crystal	symmetry	method	result
ScYO3	No. 11	hybrid DFT (HSE06)	conventional cell volume (Z = 2) 142.0 Å³; volume per atom 14.20 Å³
CuInS2	No. 160	DFT (PBEsol)	conventional cell volume (hexagonal axes, 12 atoms) 249.1 Å³